Calculated properties

| Crystal | Space group | Functional | Remark | Formation energy from the elements [eV atom⁻¹] | observed |
|---|---|---|---|---|---|
| BaCaFeS₆Sr | F4̄3m, no. 216 | r²SCAN | - | -1.32 | - |
| barium niobium molybdenum oxide (Ba₂NbMoO₆) | Fm3̄m, no. 225 | r²SCAN+U | - | -3.04 | - |
| Br₄I₂K₂Zr | C2/m, no. 12 | r²SCAN+rVV10 | - | -1.66 | - |
| F₂La₂OSe | P6₃/m, no. 176 | r²SCAN | - | -3.78 | - |
| barium tin lead oxide (Ba₂SnPbO₆) | Fm3̄m, no. 225 | r²SCAN | - | -2.18 | - |
| rubidium silver hafnium telluride (RbAgHfTe₃) | P2₁/m, no. 11 | r²SCAN+rVV10 | - | -0.91 | - |
| Na2MgSnS4 | P2/m | r²SCAN+rVV10 | - | -1.21 | - |
| calcium gadolinium molybdenum oxide (Ca₂GdMoO₆) | P2₁/c, no. 14 | r²SCAN+U | - | -3.03 | - |
| silver aluminum germanide (Ag₃AlGe₂) | P3, no. 143 | r²SCAN | - | 0.05 | - |
| sodium strontium holmium bromide (NaSrHoBr₆) | P3̄1c, no. 163 | r²SCAN+rVV10 | - | -2.13 | - |
| Sr(SH)2 | P-3m1 | r²SCAN+rVV10 | - | -1.06 | - |
| MgS₃Se₂Zn₄ | R3m, no. 160 | r²SCAN | - | -1.06 | - |
| Y-Mg-Au-Ga compound YMgAuGa | F4̄3m, no. 216 | r²SCAN | - | -0.67 | - |
| C₁₅H₁₅I₂NO₄S₂ | P1̄, no. 2 | r²SCAN+rVV10 | - | -0.11 | - |
| Na₂PbS₃SeZn | Cm, no. 8 | r²SCAN | - | -0.81 | - |
| La2MgAlTe5 | Cmc21 | r²SCAN+rVV10 | - | -1.29 | - |
| rhombohedral alite (tricalcium silicate) | - | r²SCAN | - | -3.24 | formation enthalpy -2929 kJ/mol (hatrurite, 298 K) |
| hafnium antimonide (HfSb) | Cmcm, no. 63 | r²SCAN | - | -0.62 | - |
| Sr-Ca-Cu compound Sr₂CaCu | P4mm, no. 99 | r²SCAN | - | 0.05 | - |
| N₂TeTh₂ | I4/mmm, no. 139 | r²SCAN+rVV10 | - | -2.12 | - |
| Nb-Cd compound NbCd₃ | Pm3̄m, no. 221 | HSE06 | - | 0.15 | - |
| Mn-Fe-Co-Ga compound MnFeCo₂Ga₄ | C2/m, no. 12 | r²SCAN | - | -0.12 | - |
| YAuSe2 | R-3m | LAK | - | -1.38 | - |
| titanium cobalt silicide (TiCoSi) | Pnma, no. 62 | optPBE-vdW | doubtful: it includes the strain energy of another functional's geometry | -0.75 | - |
| Y2RuPdC | P4/mmm | r²SCAN | - | -0.57 | - |
| FePtMn3Ni3 | Pm | PET-OMat-S (machine-learned potential) | - | -0.04 | - |
| hafnium germanate | I4₁/amd, no. 141 | r²SCAN | - | -2.81 | - |
| Br₃ClW | P1̄, no. 2 | r²SCAN+U+rVV10 | - | -0.63 | - |
| AgAuCuSbSe₄ | I4̄, no. 82 | PBEsol+D3 | doubtful: it includes the strain energy of another functional's geometry | 0.01 | - |
| Cd4HgZnSe6 | P3m1 | PBEsol | - | -0.51 | - |
| Fe-Pt-Ni compound FePt₂Ni₄ | C2/m, no. 12 | PET-OMat-S (machine-learned potential) | - | -0.07 | - |
| yttrium scandium hafnium nitride (Y₂Sc₂HfN₅) | R3̄m, no. 166 | PBEsol | - | -1.96 | - |